formula  symmetry  functional  result
Pd4SiAs  Pnma  DFT-r2SCAN  unit-cell volume (Z = 4) 357.4 Å³
Mg2Zn4S3Se3  P2/m  DFT-PBEsol  unit cell volume 213.4 Å³; number of atoms in the cell 12; volume per atom 17.78 Å³